Calculated properties

Calculations on DyV₆Sn₆ intermetallic (space group P6/mmm) with r2SCAN yield a volume of the conventional unit cell of 239.1 Å³, a number of atoms in the cell of 13 and a volume per atom of 18.39 Å³.
Calculations on graphite (C) (space group P6₃/mmc) with rev-vdW-DF2 yield a volume of the conventional unit cell (4 atoms) of 34.95 Å³.
Calculations on BiSeCl (space group Pnma) with PBE yield a volume of the conventional unit cell of 384.4 Å³ and a number of formula units Z of 4.
Calculations on FeTeSe (space group Pmn2₁) with r2SCAN yield a volume of the conventional unit cell of 112.9 Å³ and a number of formula units Z of 2.